First-principles data

At the DFT-PBEsol level, Pb5Se4Te (space group I4/mmm) shows a G_VRH of 29.01 GPa, a VRH Young's modulus of 73.21 GPa, a C11 of 88.72 GPa, a C12 of 54.92 GPa, a C13 of 9.89 GPa and a C33 of 134.4 GPa.
According to SevenNet-0 (machine-learned potential), 9R-BaGeO3 (space group R-3m) has a G_VRH of 54.83 GPa, a VRH Young's modulus of 139.7 GPa, a C11 of 182.3 GPa, a C12 of 69.96 GPa, a C13 of 41.97 GPa and a C33 of 258.6 GPa.
According to Stillinger-Weber (force field), Hg7S2Se2Te3 (space group R3m, No. 160) has a G_VRH of 16.35 GPa, a VRH Young's modulus of 44.16 GPa, a C11 of 70.85 GPa, a C12 of 38.18 GPa, a C13 of 36.80 GPa and a C33 of 79.42 GPa.
According to MACE-MPA-0 (machine-learned potential), Ag2InSn (space group P21/m) (remark: doubtful: it relaxed to a cell whose proportions differ from the given one's by over 8%) has a G_VRH of 6.97 GPa, a VRH Young's modulus of 19.98 GPa, a ν_VRH of 0.434, a polycrystalline longitudinal sound velocity of 2.658 km s⁻¹, an aggregate shear-wave velocity VS of 0.909 km s⁻¹ and a Debye temperature ΘD from the average sound velocity of 109.6 K.
At the PET-OMAD-S (machine-learned potential) level, Ca4GeTe3Se2 (space group P1, No. 1) shows a G_VRH of 26.35 GPa, a VRH Young's modulus of 65.09 GPa, a highest phonon frequency at q = 0 for the cell used in the calculation of 197.0 cm⁻¹, a Ca4GeSe5–Ca4GeTe5 mixing energy (I4 endmembers as reference) of 21.03 meV/atom, a ν_VRH of 0.235 and a polycrystalline longitudinal sound velocity of 4.098 km s⁻¹.
According to MACE-MPA-0 (machine-learned potential), BaCaAg2Sn2 (space group Imm2, No. 44) has a G_VRH of 20.17 GPa, a VRH Young's modulus of 51.04 GPa, a ν_VRH of 0.265, a polycrystalline longitudinal sound velocity of 3.193 km s⁻¹, an aggregate shear-wave velocity VS of 1.805 km s⁻¹ and a Debye temperature ΘD from the average sound velocity of 196.4 K.
According to DFT-HSE06, Na2YAgI5Br (space group P1, No. 1) has a G_VRH of 4.51 GPa, a VRH Young's modulus of 11.90 GPa, a highest phonon frequency at q = 0 for the cell used in the calculation of 188.1 cm⁻¹, a ν_VRH of 0.319, a polycrystalline longitudinal sound velocity of 2.041 km s⁻¹ and an aggregate shear-wave velocity VS of 1.052 km s⁻¹.
At the SevenNet-0 (machine-learned potential) level, Sc3SiS2 (space group Immm, No. 71) shows a G_VRH of 33.89 GPa, a VRH Young's modulus of 89.47 GPa, a highest phonon frequency at q = 0 for the cell used in the calculation of 354.1 cm⁻¹, a ν_VRH of 0.320, a polycrystalline longitudinal sound velocity of 6.195 km s⁻¹ and an aggregate shear-wave velocity VS of 3.187 km s⁻¹.
At the PET-OMat-S (machine-learned potential) level, MgZn2S2Se (space group Imm2) shows a G_VRH of 25.23 GPa, a VRH Young's modulus of 66.29 GPa, a ν_VRH of 0.314, a polycrystalline longitudinal sound velocity of 5.012 km s⁻¹, an aggregate shear-wave velocity VS of 2.610 km s⁻¹ and a Debye temperature ΘD from the average sound velocity of 309.0 K.
According to rVV10, Zr2PtS2Se4 (space group P3m1, No. 156) has a G_VRH of 25.52 GPa, a VRH Young's modulus of 63.12 GPa, a C11 of 124.9 GPa, a C12 of 30.71 GPa, a C13 of 15.78 GPa and a C33 of 41.04 GPa.
According to PET-OMAD-S (machine-learned potential), CsScSe2 (space group C2/c, No. 15) has a G_VRH of 5.31 GPa, a VRH Young's modulus of 13.70 GPa, a ν_VRH of 0.290, a polycrystalline longitudinal sound velocity of 2.198 km s⁻¹, an aggregate shear-wave velocity VS of 1.195 km s⁻¹ and a Debye temperature ΘD from the average sound velocity of 118.6 K.
At the MACE-MPA-0 (machine-learned potential) level, Ga3Al5PAs7 (space group R3m, No. 160) shows a G_VRH of 36.23 GPa, a VRH Young's modulus of 94.33 GPa, a C11 of 137.4 GPa, a C12 of 56.08 GPa, a C13 of 45.95 GPa and a C33 of 143.0 GPa.
According to DFT-HSE06, MgHfIrAl (space group F-43m, No. 216) has a G_VRH of 59.13 GPa, a VRH Young's modulus of 156.2 GPa, a C11 of 173.5 GPa, a C12 of 131.4 GPa, a C44 of 114.4 GPa and a ν_VRH of 0.321.
At the PET-OMat-S+D3(BJ) (machine-learned potential) level, Cu2SiS3 (space group Imm2, No. 44) shows a G_VRH of 34.60 GPa, a VRH Young's modulus of 92.19 GPa, a ν_VRH of 0.332, a polycrystalline longitudinal sound velocity of 5.817 km s⁻¹, an aggregate shear-wave velocity VS of 2.916 km s⁻¹ and a Debye temperature ΘD from the average sound velocity of 378.0 K.
According to PET-OMat-S (machine-learned potential), LiSmAg2P2 (space group P-3m1, No. 164) has a G_VRH of 36.77 GPa, a VRH Young's modulus of 95.31 GPa, a C11 of 169.4 GPa, a C12 of 61.34 GPa, a C13 of 35.21 GPa and a C33 of 117.4 GPa.
At the MACE-MPA-0 (machine-learned potential) level, GaIn3BAs5 (space group Cm, No. 8) shows a G_VRH of 23.83 GPa, a VRH Young's modulus of 63.06 GPa, a highest phonon frequency at q = 0 for the cell used in the calculation of 437.0 cm⁻¹, a GaB4As5–GaIn4As5 mixing energy (Cm endmembers as reference) of 106.9 meV/atom, a ν_VRH of 0.323 and a Vickers hardness (empirical model) of 3.599 GPa.
At the BEEF-vdW level, Cs2NaGaBr6 (space group Fm-3m, No. 225) shows a G_VRH of 9.31 GPa, a VRH Young's modulus of 23.29 GPa, a C11 of 27.76 GPa, a C12 of 9.46 GPa and a C44 of 9.42 GPa.
At the DFT-r2SCAN level, V3Mo3Ni2 (space group R32, No. 155) (remark: doubtful) shows a G_VRH of 109.1 GPa, a VRH Young's modulus of 283.1 GPa, a highest phonon frequency at q = 0 for the cell used in the calculation of 314.4 cm⁻¹, a V3Ni–Mo3Ni mixing energy (Pm-3n endmembers as reference) of -24.94 meV/atom, a ν_VRH of 0.297 and a polycrystalline longitudinal sound velocity of 6.627 km s⁻¹.
According to DFT-PBEsol, Cs2CdCl2Br2 (space group I4/mmm) has a G_VRH of 7.07 GPa, a VRH Young's modulus of 18.76 GPa, a C11 of 36.17 GPa, a C12 of 10.05 GPa and a C13 of 9.92 GPa.
At the PET-OMAD-S (machine-learned potential) level, Cs3RbS2 (space group P-4m2, No. 115) shows a G_VRH of 2.75 GPa, a VRH Young's modulus of 7.82 GPa, a C11 of 22.06 GPa, a C12 of 16.61 GPa, a C13 of 11.09 GPa and a C33 of 24.22 GPa.
At the DFT-PBEsol level, Co4Pt3 (space group I4/mmm, No. 139) (remark: doubtful: the cell is unstable against strain in DFT) shows a G_VRH of 117.8 GPa, a VRH Young's modulus of 306.2 GPa, a C11 of 464.9 GPa, a C12 of 125.2 GPa, a C13 of 196.3 GPa and a C33 of 339.0 GPa.
At the MACE-MPA-0 (machine-learned potential) level, MnCoRuSn (space group Pmmm, No. 47) shows a G_VRH of 85.45 GPa, a VRH Young's modulus of 222.9 GPa, a ν_VRH of 0.304, a polycrystalline longitudinal sound velocity of 5.639 km s⁻¹, an aggregate shear-wave velocity VS of 2.992 km s⁻¹ and a Debye temperature ΘD from the average sound velocity of 408.1 K.
At the MACE-MPA-0 (machine-learned potential) level, Mn6CAs2 (space group P-31m, No. 162) (at 10 GPa) shows a G_VRH of 59.14 GPa, a VRH Young's modulus of 161.8 GPa, a C11 of 297.3 GPa, a C12 of 169.9 GPa, a C13 of 140.4 GPa and a C33 of 349.5 GPa.
According to SevenNet-0 (machine-learned potential), KUF6 (space group R-3, No. 148) has a G_VRH of 3.36 GPa, a VRH Young's modulus of 9.34 GPa, a C11 of 24.73 GPa, a C12 of 15.10 GPa, a C13 of 6.42 GPa and a C33 of 25.11 GPa.